{"formula": "Na2C3O7", "sg": "C2", "xc": "HSE", "unit cell volume (Z = 2) [Å³]": 296.4, "volume per atom [Å³]": 12.35}
{"formula": "EuCo2P2", "sg": "I4/mmm", "xc": "GGA-PBE", "unit cell volume (Z = 2) [Å³]": 154.5}